Calculated properties

A (110)-oriented surface of YZr2Ga intermetallic in Cmcm, No. 63 (8.3-Å-thick slab) was studied in PET-OMAD-S (machine-learned potential), where its E_surf equals 1.55 J m-2.
MgPt2Cu in Cmmm was studied in r2SCAN, where its L* value equals 80, its a* coordinate in CIELAB color space equals 1, its CIELAB yellow-blue coordinate b* equals 0.00 and its C* equals 1.